| compound | symmetry | system | method | remark | result | experimental value |
|---|---|---|---|---|---|---|
| ZnO | F-43m | - | GLLB-SC | - | hole mass (harmonic mean over directions) 0.574 m_e | ZnO (wurtzite, P63mc): hole mass = 0.59 m_e (single value) |
| rocksalt calcium sulfide | - | - | GGA-PBE | - | computed band gap 2.28 eV | band gap = 4.4 eV (indirect) |
| TiWRhCu | P4mm | - | PET-OMAD-S (machine-learned potential) | - | lowest optical phonon at the zone centre (negative if imaginary) 160.2 cm⁻¹ | - |
| alpha-lithium aluminate | - | - | GGA-PBEsol | without LO-TO splitting | highest zone-center phonon frequency 714 cm-1 | - |
| MgMoO3 (1 0 0) | C2/m | - | r²SCAN | - | surface energy 1.24 J/m2 | - |
| LaRh2B2C | I4/mmm | - | BLYP | - | volume 13.7 Å³/atom | - |
| SrBeNBr | Cmce | - | r²SCAN | - | shear modulus 28 GPa; Young's modulus 68 GPa | - |
| Mn4Co8Sb3As | Pm-3m | - | r²SCAN | - | largest atomic moment 3.67 μB; magnetisation 1.35 T; size of the spin polarisation at Fermi level 100 %; lead of parallel spins over the best other order 108 meV per magnetic atom | - |
| RbAlMoI7 | Cmc21 | - | r²SCAN+rVV10 | - | net magnetic moment 0.00 μB/atom | - |
| ordered Hf0.75Zr0.25S2 | P-4m2 | - | LAK | - | computed band gap 1.28 eV | - |
| CrV2O7 | C2 | - | r²SCAN+U | - | computed least direct gap 0.38 eV | - |
| ZnGeN2 | R-3m | -3.6% biaxial strain in the (0001) plane, other dimensions held | GGA-PBEsol | - | mean distance to the nearest neighbour 2.029 Å; shortest distance from Zn to its first shell of neighbours 2.162 Å; longest distance from Zn to its first shell of neighbours 2.162 Å | - |
| Co2Ni3Zn5 | Cmmm | double counting: fixed, kelvin: 600 | PBEsol+DMFT at 600 K with a fixed double counting | - | magnetic ions' share of the states at the poorer edge of the gap by DMFT, taken as 0 if there is no gap or a wide band sets it 0.0 % | - |
| L12 Pt3Zn | Pm-3m | - | GGA-PBEsol | - | phonon-limited resistivity at 300 K 13.5 μΩ cm | - |
| antifluorite beryllium carbide | - | +0.8% axial strain in the [111] direction | HSE | - | computed band gap 1.91 eV | - |
| Cs2MgMnCl6 | Fm-3m | kelvin: 600 | PBEsol+DMFT on the frontier bands at 600 K, paramagnetic | - | paramagnet's gap by DMFT on the frontier bands 5.6 eV; paramagnet's lasting local moment along one axis by DMFT on the frontier bands 5 μB; instantaneous local moment along one axis by DMFT on the frontier bands 5 μB | - |